formula, symmetry, method, remark, result
Ca-Ag-Sn compound CaAgSn2, #63, DFT-r2SCAN, elastically unstable, density 6.38 g/cm³
magnesium zinc sulfide Mg2ZnS3, #36, r²SCAN+rVV10, -, density 2.71 g/cm³; energy above competing phases 44 meV/atom; cohesive energy 3.84 eV/atom
tantalum silicide TaSi, #62, DFT-r2SCAN, -, density 11.46 g/cm³; energy above competing phases 151 meV/atom; cohesive energy 6.70 eV/atom; states at Fermi level 0.47 per eV per atom
a-Al0.71Si0.29O1.24N0.27, -, r²SCAN+rVV10, a learned potential made the glass, density 2.967 g/cm³; Young's modulus 145.633 GPa; mean coordination of the cations 4.376; mean bond length 1.790 Å; formation energy -2.738 eV/atom
barium bismuth niobium oxide Ba2BiNbO6, #148, DFT-r2SCAN, -, density 7.08 g/cm³
hafnium palladium nitride Hf2PdN, #166, DFT-r2SCAN, -, density 13.03 g/cm³; mean distance to the nearest neighbour 2.395 Å; lattice constant a 3.175 Å; lattice constant c 20.92 Å; mean distance from the Hf site to its 3 nearest neighbours 2.239 Å
magnesium zinc rhodium oxide MgZnRhO4, #74, DFT-r2SCAN, -, density 5.67 g/cm³
CuPt2S4, Fd-3m, DFT-r2SCAN, -, density 7.82 g/cm³; energy above competing phases 43 meV/atom; cohesive energy 4.26 eV/atom; states at Fermi level 0.52 per eV per atom
CaZnOSe, R3m, rev-vdW-DF2, -, density 4.43 g/cm³; energy above competing phases 46 meV/atom
magnesium tantalum oxide Mg2TaO4, #1, DFT-r2SCAN, -, density 6.17 g/cm³; energy above competing phases 91 meV/atom; cohesive energy 6.15 eV/atom
Ba6Os2ON6, #148, DFT-r2SCAN, -, density 6.62 g/cm³
Cr-Co-Ga compound Cr4Co4Ga3, #139, DFT-r2SCAN, -, density 8.22 g/cm³; cohesive energy 3.81 eV/atom; states at Fermi level 0.40 per eV per atom